Simulation summary

YCa5Se6 [C2/m]
functional: r2SCAN+rVV10
C46: 14.5 GPa

C4H21NO6 [P21/m]
functional: r2SCAN+rVV10
mean C Bader volume: 8.4 Å^3
mean H Bader volume: 3.8 Å^3
mean O Bader volume: 18.8 Å^3
mean N Bader volume: 12.0 Å^3

Sr2Ag4Zn [P21/m]
functional: r²SCAN
density of states at the Fermi level: 0.39 per eV per atom

SnHgSe [P3m1], mobile electrons
functional: r2SCAN + SOC
remark: The undoped crystal's own electrons and holes change the coefficient by 10 μV/K or more up to 10²⁰ per cm³ at 300 K, up to 10²¹ at 600 K and up to 10²¹ at 900 K, and the second set's often at heavier doping and lower temperature too. Those values hang on the overlap, and on giving electrons and holes the same relaxation time. r2SCAN can close a real gap. HSE06 gives these bands no gap
thermoelectric power (TEP) at 600 K with doping of 1e+18 per cubic centimetre: -25 μV/K
thermoelectric power (TEP) at 600 K with doping of 1e+19 per cubic centimetre: -26 μV/K
thermoelectric power (TEP) at 600 K with doping of 1e+20 per cubic centimetre: -34 μV/K
thermoelectric power (TEP) at 600 K with doping of 1e+21 per cubic centimetre: -58 μV/K

NbAgRb2Se4 [Fddd]
functional: DD-r2SCANH with spin-orbit coupling
DD-r2SCANH minimum direct gap minus fundamental gap: 0.03 eV

Mg3Ir8B6 [Fmmm]
functional: r²SCAN
real part of the dielectric function at 633 nm: 3.2
ε″(633 nm): 19

Hf3CoSe6 [R-3]
functional: r²SCAN
Co 3d projected DOS at the Fermi level (states/eV per Co atom): 0.30
Hf 5d projected DOS at the Fermi level (states/eV per Hf atom): 0.78
Se 4p projected DOS at the Fermi level (states/eV per Se atom): 0.094

ZrHfO4 [P2_1], O_{i}, at the chemical potential limit most favorable to the defect
functional: r2SCAN with HSE06 band edges
formation energy E_f of the defect with charge +2 for a Fermi level at the top of the valence band: 1.08 eV
formation energy E_f of the defect with charge +1 for a Fermi level at the top of the valence band: 1.87 eV
formation energy E_f of the defect with charge 0 for a Fermi level at the top of the valence band: 2.67 eV
formation energy E_f of the defect with charge -2 for a Fermi level at the top of the valence band: 7.07 eV